DFT results

formula	symmetry	method	remark	calculated surface E_g with a semi-local functional [eV]
trigonal Mg9Sb2AsN3	P-3m1, no. 164	a search for surface states (r2SCAN+rVV10)	may differ on a face or cut of like energy	1.20